* Pd4Ag2Au5 (P-1): DFT (r2SCAN) number of electrons in occupied 4d states per Pd atom 9.5, Pd 4d-band center vs. E_F (occupied states) -2.08 eV, number of electrons in occupied 4d states per Ag atom 9.8, Ag 4d-band center vs. E_F (occupied states) -4.37 eV, number of electrons in occupied 5d states per Au atom 9.7, Au 5d-band center vs. E_F (occupied states) -4.09 eV
* NbMnFe4 (F-43m): DFT (r2SCAN) number of electrons in occupied 4d states per Nb atom 4.4, Nb 4d-band center vs. E_F (occupied states) -2.56 eV, number of electrons in occupied 3d states per Mn atom 5.6, Mn 3d-band center vs. E_F (occupied states) -2.42 eV, number of electrons in occupied 3d states per Fe atom 6.8, Fe 3d-band center vs. E_F (occupied states) -2.50 eV
* C9H6CrO3 (P2_1/m): r2SCAN+rVV10 number of electrons in occupied 2p states per O atom 4.5, occupied O 2p band center relative to the valence band maximum -5.92 eV
* Mg2(PO4)(OH)·3H2O (P21/c): DFT (r2SCAN) number of electrons in occupied 1s states per H atom 0.3, occupied H 1s band center relative to the valence band maximum -6.47 eV, number of electrons in occupied 3p states per P atom 1.0, occupied P 3p band center relative to the valence band maximum -4.49 eV, number of electrons in occupied 2p states per O atom 5.1, occupied O 2p band center relative to the valence band maximum -2.79 eV
* Y(NH3)5(BH4)3 (P6_3): r2SCAN+rVV10 number of electrons in occupied 2p states per B atom 2.8, occupied B 2p band center relative to the valence band maximum -0.82 eV
* Cu2ZrTeS2 (C2/m): DFT (r2SCAN) number of electrons in occupied 3d states per Cu atom 9.7, occupied Cu 3d band center relative to the valence band maximum -2.99 eV, number of electrons in occupied 4d states per Zr atom 2.9, number of electrons in occupied 5s states per Te atom 1.8, occupied Te 5s band center relative to the valence band maximum -12.10 eV, number of electrons in occupied 5p states per Te atom 4.6
* Pd2Pt4Ag (C2/m): DFT (r2SCAN) number of electrons in occupied 4d states per Pd atom 9.3, Pd 4d-band center vs. E_F (occupied states) -2.54 eV, number of electrons in occupied 5d states per Pt atom 9.0, Pt 5d-band center vs. E_F (occupied states) -3.09 eV, number of electrons in occupied 4d states per Ag atom 9.8, Ag 4d-band center vs. E_F (occupied states) -4.31 eV
* Sc5Cu2Al4 (Pbam): DFT (r2SCAN) number of electrons in occupied 3d states per Sc atom 1.9, Sc 3d-band center vs. E_F (occupied states) -1.79 eV, number of electrons in occupied 3d states per Cu atom 9.6, Cu 3d-band center vs. E_F (occupied states) -3.75 eV, number of electrons in occupied 3p states per Al atom 2.6, Al 3p-band center vs. E_F (occupied states) -2.43 eV
* Rb2AcNpTe4 (P2/m): r2SCAN+rVV10 number of electrons in occupied 5f states per Np atom 4.2, occupied Np 5f band center relative to the valence band maximum -0.55 eV, number of electrons in occupied 5s states per Te atom 1.7, occupied Te 5s band center relative to the valence band maximum -10.20 eV, number of electrons in occupied 5p states per Te atom 4.7, occupied Te 5p band center relative to the valence band maximum -1.87 eV
* ordered BaZr0.75Ti0.25O3 (P4/mmm): DFT (r2SCAN) number of electrons in occupied 2p states per O atom 5.1, occupied O 2p band center relative to the valence band maximum -1.77 eV
* RuZnGe4 (I4/mcm): DFT (r2SCAN) number of electrons in occupied 4d states per Ru atom 7.5, Ru 4d-band center vs. E_F (occupied states) -3.44 eV, number of electrons in occupied 3d states per Zn atom 10, Zn 3d-band center vs. E_F (occupied states) -8.20 eV, number of electrons in occupied 4s states per Ge atom 1.5, Ge 4s-band center vs. E_F (occupied states) -8.92 eV
* Mg3HfZr12 (P4/mmm): DFT (r2SCAN) number of electrons in occupied 5d states per Hf atom 3.0, Hf 5d-band center vs. E_F (occupied states) -1.50 eV, number of electrons in occupied 4d states per Zr atom 3.2, Zr 4d-band center vs. E_F (occupied states) -1.27 eV
* (NH4)2PdCl6 (Fm-3m): r2SCAN+rVV10 number of electrons in occupied 3p states per Cl atom 5.4, occupied Cl 3p band center relative to the valence band maximum -1.47 eV
* NH4Li(H2PO4)2 (P2_1/c): r2SCAN+rVV10 number of electrons in occupied 3p states per P atom 1.1, occupied P 3p band center relative to the valence band maximum -4.98 eV, number of electrons in occupied 2p states per O atom 5.0, occupied O 2p band center relative to the valence band maximum -2.68 eV, number of electrons in occupied 2p states per N atom 4.2, occupied N 2p band center relative to the valence band maximum -6.42 eV
* MgCrRh4In2 (P4/mmm): DFT (r2SCAN) number of electrons in occupied 3d states per Cr atom 4.7, Cr 3d-band center vs. E_F (occupied states) -2.03 eV, number of electrons in occupied 4d states per Rh atom 8.5, Rh 4d-band center vs. E_F (occupied states) -2.41 eV, number of electrons in occupied 5s states per In atom 1.2, In 5s-band center vs. E_F (occupied states) -6.48 eV
* CeMo2O8 (P-3m1): r2SCAN+rVV10 number of electrons in occupied 2p states per O atom 4.6, occupied O 2p band center relative to the valence band maximum -1.63 eV
* FePd9Cu2 (P4/mmm): DFT (r2SCAN) number of electrons in occupied 3d states per Fe atom 6.3, Fe 3d-band center vs. E_F (occupied states) -4.10 eV, number of electrons in occupied 4d states per Pd atom 9.3, Pd 4d-band center vs. E_F (occupied states) -2.76 eV, number of electrons in occupied 3d states per Cu atom 9.8, Cu 3d-band center vs. E_F (occupied states) -2.11 eV
* Tl9GdTe6 (I4/m): r2SCAN+rVV10 number of electrons in occupied 6s states per Tl atom 1.8, occupied Tl 6s band center relative to the valence band maximum -5.18 eV, number of electrons in occupied 6p states per Tl atom 1.2, number of electrons in occupied 5d states per Gd atom 1.8, number of electrons in occupied 4f states per Gd atom 7.1, occupied Gd 4f band center relative to the valence band maximum -5.67 eV
* Ta4NbS8 (P6_3/mmc): DFT (r2SCAN) number of electrons in occupied 5d states per Ta atom 4.0, number of electrons in occupied 4d states per Nb atom 4.0, Nb 4d-band center vs. E_F (occupied states) -2.95 eV, number of electrons in occupied 3p states per S atom 4.4, S 3p-band center vs. E_F (occupied states) -4.15 eV
* AgCu2MgO2(SeO4)2 (P1): r2SCAN+U number of electrons in occupied 4d states per Ag atom 9.9, occupied Ag 4d band center relative to the valence band maximum -1.17 eV, number of electrons in occupied 3d states per Cu atom 9.1, occupied Cu 3d band center relative to the valence band maximum -3.85 eV, number of electrons in occupied 4p states per Se atom 1.4, occupied Se 4p band center relative to the valence band maximum -6.71 eV
* Ce2CuGe6 (Amm2): DFT (r2SCAN) number of electrons in occupied 4s states per Ge atom 1.4, Ge 4s-band center vs. E_F (occupied states) -8.52 eV, number of electrons in occupied 4p states per Ge atom 2.6, Ge 4p-band center vs. E_F (occupied states) -3.09 eV
* ScTaRu (Cmcm): DFT (r2SCAN) number of electrons in occupied 3d states per Sc atom 1.8, Sc 3d-band center vs. E_F (occupied states) -1.95 eV, number of electrons in occupied 5d states per Ta atom 4.0, Ta 5d-band center vs. E_F (occupied states) -2.13 eV, number of electrons in occupied 4d states per Ru atom 7.4, Ru 4d-band center vs. E_F (occupied states) -2.38 eV
* La2Cu2In (P4/mbm): DFT (r2SCAN) number of electrons in occupied 5d states per La atom 2.3, La 5d-band center vs. E_F (occupied states) -2.03 eV, number of electrons in occupied 4f states per La atom 0.2, La 4f-band center vs. E_F (occupied states) -1.46 eV, number of electrons in occupied 3d states per Cu atom 9.7, Cu 3d-band center vs. E_F (occupied states) -3.27 eV
* Mg5Al7O16 (P2/m): DFT (r2SCAN) number of electrons in occupied 3p states per Al atom 0.7, Al 3p-band center vs. E_F (occupied states) -3.25 eV, number of electrons in occupied 2p states per O atom 5.3, O 2p-band center vs. E_F (occupied states) -2.11 eV
* Pd13Au3 (Amm2): DFT (r2SCAN) number of electrons in occupied 4d states per Pd atom 9.3, Pd 4d-band center vs. E_F (occupied states) -2.37 eV, number of electrons in occupied 5d states per Au atom 9.7, Au 5d-band center vs. E_F (occupied states) -4.05 eV
* MnFeIrSi (F-43m): DFT (r2SCAN) number of electrons in occupied 3d states per Mn atom 5.7, Mn 3d-band center vs. E_F (occupied states) -3.04 eV, number of electrons in occupied 3d states per Fe atom 7.0, Fe 3d-band center vs. E_F (occupied states) -1.97 eV, number of electrons in occupied 5d states per Ir atom 8.1, Ir 5d-band center vs. E_F (occupied states) -4.19 eV
* Ra3Ga2Ge4O14 (P321): DFT (r2SCAN) number of electrons in occupied 4s states per Ga atom 0.5, occupied Ga 4s band center relative to the valence band maximum -5.96 eV, number of electrons in occupied 4p states per Ga atom 0.8, occupied Ga 4p band center relative to the valence band maximum -3.94 eV, number of electrons in occupied 4s states per Ge atom 0.6, occupied Ge 4s band center relative to the valence band maximum -8.05 eV
* Y5PdTe4 (I4/m): r2SCAN+rVV10 number of electrons in occupied 5p states per Te atom 4.6, Te 5p-band center vs. E_F (occupied states) -4.11 eV
* CaLaRh (P3m1): r2SCAN+rVV10 number of electrons in occupied 5d states per La atom 2.2, La 5d-band center vs. E_F (occupied states) -2.01 eV, number of electrons in occupied 4f states per La atom 0.2, La 4f-band center vs. E_F (occupied states) -2.33 eV, number of electrons in occupied 4d states per Rh atom 8.6, Rh 4d-band center vs. E_F (occupied states) -2.53 eV
* ordered SrHf0.75Ti0.25O3 (P-1): DFT (r2SCAN) number of electrons in occupied 5d states per Hf atom 1.8, occupied Hf 5d band center relative to the valence band maximum -2.83 eV, number of electrons in occupied 3d states per Ti atom 2.0, occupied Ti 3d band center relative to the valence band maximum -2.85 eV, number of electrons in occupied 2p states per O atom 5.1, occupied O 2p band center relative to the valence band maximum -1.78 eV
* C13H14N6O3 (P-1): r2SCAN+rVV10 number of electrons in occupied 2p states per C atom 2.8, occupied C 2p band center relative to the valence band maximum -4.53 eV, number of electrons in occupied 1s states per H atom 0.7, occupied H 1s band center relative to the valence band maximum -4.87 eV, number of electrons in occupied 2p states per O atom 4.5, occupied O 2p band center relative to the valence band maximum -3.75 eV
* La3SnO6 (R-3): DFT (r2SCAN) number of electrons in occupied 5d states per La atom 1.2, occupied La 5d band center relative to the valence band maximum -3.23 eV, number of electrons in occupied 4f states per La atom 0.2, occupied La 4f band center relative to the valence band maximum -2.50 eV, number of electrons in occupied 5s states per Sn atom 1.2, occupied Sn 5s band center relative to the valence band maximum -4.98 eV